{"compound": "monoclinic AgKO2", "space_group": "P2/m", "method": "r²SCAN-L", "unit cell volume [Å³]": 63.24, "number of formula units Z": 1, "volume per atom [Å³]": 15.81}
{"compound": "RuIrNi3Al5", "space_group": "P4mm", "method": "r²SCAN", "unit cell volume (10 atoms) [Å³]": 124.2}
{"compound": "monoclinic SiCO4", "space_group": "C2", "method": "GGA-PBE", "unit cell volume (Z = 4) [Å³]": 336.6, "volume per atom [Å³]": 14.03}
{"compound": "SnH", "space_group": "P42/mmc", "method": "r²SCAN", "remark": "doubtful: it relaxed to a cell whose proportions differ from the given one's by over 8%", "unit cell volume [Å³]": 66.99, "number of atoms in the cell": 4, "volume per atom [Å³]": 16.75}